DFT results

Within r²SCAN, monoclinic yttrium oxytungstate (600 K) is found to have a κ$_{L}$ ∥ a (within one 100 nm grain) of 2.2 W/(m·K), an intragranular κ$_{lat}$ along the b axis (grain size 100 nm) of 2.5 W/(m·K) and a c-axis lattice thermal conductivity of a single 100 nm grain of 2.1 W/(m·K).
Within PBEsol, tetragonal AlPS$_{4}$ (aluminum thiophosphate) [#82] is found to have a conduction-band effective mass of 0.72 m_0.
Within PBEsol+DMFT, Co3Ni3In2 [R3m] is found to have a calculated VBM–CBM gap of 0.00 eV.
Within r²SCAN, an orthorhombic SnGa$_{3}$Sr$_{2}$(012) slab [#69] is found to have an E$_{vac}$ − E$_{F}$ of 3.64 eV.
Within r²SCAN+U shifted to the HSE06 gap, monoclinic NbCrCaSrO$_{6}$ [#7] is found to have a direct optical absorption onset E$_{onset}$ at 1 μm⁻¹ of 4.15 eV, a calculated absorption threshold measured from the band-gap energy of 0.20 eV, a direct optical absorption onset E$_{onset}$ at 10 μm⁻¹ of 4.50 eV, an optical absorption coefficient for vertical transitions at a wavelength of 589 nm of 0.00 per μm and an ideal solar cell efficiency for a 0.5 μm thick absorber with direct absorption only of 0.0 %.
RuPd3Ge2Si2 [P4mm] (-0.75% biaxial strain in the (001) plane) was studied in r²SCAN, where its volume equals 14.5 Å3/atom.
Sr2Au4SnGe3 [P-4m2] was studied in r²SCAN, where its CIELAB lightness L* equals 74, its a* equals 3, its yellowness (b*) equals -1 and its chroma C* equals 3.
tetragonal Ir$_{2}$NiMn [#119] was studied in r²SCAN, where its volume equals 13.1 Å3/atom.
Within HSE06 + SOC, the In$_{0.3125}$Al$_{0.125}$Ga$_{0.5625}$As$_{0.25}$P$_{0.75}$/GaAs$_{1-x}$P$_{x}$ (x = 0.0625) heterojunction on a (001) GaAs substrate is found to have a barrier height for electrons going from In$_{0.3125}$Al$_{0.125}$Ga$_{0.5625}$As$_{0.25}$P$_{0.75}$ to GaAs$_{0.9375}$P$_{0.0625}$ of -0.212 eV, a barrier height for holes going from In$_{0.3125}$Al$_{0.125}$Ga$_{0.5625}$As$_{0.25}$P$_{0.75}$ to GaAs$_{0.9375}$P$_{0.0625}$ of -0.359 eV, a calculated band gap of In$_{0.3125}$Al$_{0.125}$Ga$_{0.5625}$As$_{0.25}$P$_{0.75}$ of 1.925 eV and a calculated band gap of GaAs$_{0.9375}$P$_{0.0625}$ of 1.354 eV.
Within r²SCAN+rVV10, triclinic C$_{12}$H$_{12}$N$_{2}$Te$_{2}$ [#2] (remark: doubtful: the cell may not be fully relaxed) is found to have a conduction-band effective mass of 1.19 m_0.
Within r²SCAN, Ba2Pd3Ga [Cmcm] is found to have a Ba 5p PDOS per atom integrated over occupied states of 6.0, a centre of gravity of the occupied Ba 5p states with respect to the Fermi energy of -13.89 eV, a Pd 4d PDOS per atom integrated over occupied states of 9.5, a centre of gravity of the occupied Pd 4d states with respect to the Fermi energy of -2.81 eV, a Ga 4s PDOS per atom integrated over occupied states of 1.4 and a centre of gravity of the occupied Ga 4s states with respect to the Fermi energy of -6.24 eV.
Within r²SCAN, tetragonal Ca$_{4}$GeSb [#123] (remark: metallic, and in good metals electrons carry most of the heat) is found to have a bulk-to-shear modulus ratio of 1.58, a longitudinal wave speed c$_{L}$ of 4.79 km/s, a shear-wave speed c$_{s}$ of 2.81 km/s, a mean sound speed of 3.11 km/s, a θ$_{D}$ of 292 K and a minimum lattice thermal conductivity κ$_{min}$ of 0.57 W/(m·K).
Within r²SCAN, monoclinic MgGeN$_{2}$ (magnesium germanium nitride) [#8] (300 K) is found to have a lattice thermal conductivity along the a axis of 58 W/(m·K), a lattice thermal conductivity along [010] of 80 W/(m·K) and a lattice thermal conductivity along the c axis of 49 W/(m·K).
a rhombohedral Co$_{17}$Y$_{2}$(11$\bar{2}$0) slab (terminated by a half-occupied layer of Co over Co and, on the other side, terminated by a half-occupied layer of Co over Y$_{2}$Co$_{5}$) was studied in r²SCAN, where its average surface energy equals 2.26 J m⁻² and its isotropic part of the mean tensile surface stress equals 1.5 N/m.
the tetragonal BaTiO$_{3}$(100)/tetragonal GeO$_{2}$(100) interface was studied in r²SCAN+rVV10, where its work of separation equals 1.18 J m⁻², its shortest distance across the interface equals 1.81 angstrom and its interfacial dipole shift equals -1.30 eV.
tetragonal Ir$_{6}$RuNi [#123] was studied in r²SCAN, where its Bader partial charge averaged over Ni sites equals 0.39 e, its Bader partial charge averaged over Ru sites equals 0.43 e and its Bader partial charge averaged over Ir sites equals -0.14 e.
monoclinic Ga$_{3}$Ir$_{2}$La$_{2}$ [#12] was studied in r²SCAN, where its ε″ (interband, 0.5 eV) equals 44, its ε″ (interband, 0.75 eV) equals 36, its ε″ (interband, 1 eV) equals 31, its ε″ (interband, 1.25 eV) equals 24, its ε″ (interband, 1.5 eV) equals 19 and its ε″ (interband, 2 eV) equals 16.
an a-Zr$_{0.7}$Ti$_{0.3}$O$_{1.71}$N$_{0.19}$/4H-SiC stack was studied in r²SCAN (remark: a learned potential made the glass), where its gate dielectric density equals 4.843 g cm⁻³ and its insulator ε$_{∞}$ equals 4.978.
monoclinic Ti$_{2}$O$_{3}$ (titanium(III) oxide) [#9] was studied in HSE06, where its maximum absolute local magnetic moment on Ti (atomic-sphere integration) equals 0.67 μ_B.
tetragonal AlCa$_{3}$N$_{3}$ [#123] (+2% uniaxial deformation along [001], cell otherwise fixed) was studied in HSE06, where its electronic density of states near the Fermi level (within about 0.2 eV) equals 0.128 states/eV per atom, its strain energy per atom equals 2.991 meV atom⁻¹ and its uniaxial stress σ (positive in tension) equals 2.876 GPa.
orthorhombic GaMnSe$_{3}$ [#62] was studied in r²SCAN, where its mean vibrational wavenumber of the Mn sublattice equals 170 cm-1, its mean vibrational wavenumber of the Ga sublattice equals 172 cm-1 and its mean vibrational wavenumber of the Se sublattice equals 135 cm-1.
Electrons as charge carriers in cubic Rh$_{4}$InLiO$_{8}$ [#216] was studied in HSE06 + SOC, where its thermopower S with 1e+18 carriers/cm³ at 600 K equals -601 μV K⁻¹, its thermopower S with 1e+19 carriers/cm³ at 600 K equals -404 μV K⁻¹, its thermopower S with 1e+20 carriers/cm³ at 600 K equals -213 μV K⁻¹ and its thermopower S with 1e+21 carriers/cm³ at 600 K equals -71 μV K⁻¹.
Within r²SCAN with the coupling to phonons, orthorhombic CuRuZr [#63] is found to have a Sommerfeld constant γ from r2SCAN of 7.08 mJ/(mol K²).
wolframite-type scandium tantalate [#13] (uniaxial [010] strain of -1%) was studied in GW (G₀W₀@HSE06), where its calculated VBM–CBM gap equals 6.49 eV.